Computed values

r²SCAN+rVV10 predicts that AgAlSnSe4 (I-4, #82) has a formation energy of -0.6 eV/atom.